Calculated properties

Calculations on the Al1 Ga2 In1 P4(11-20) surface (P3m1) (3.9 Å thick) with BLYP+D3(BJ) yield a surface electron affinity of 3.24 eV.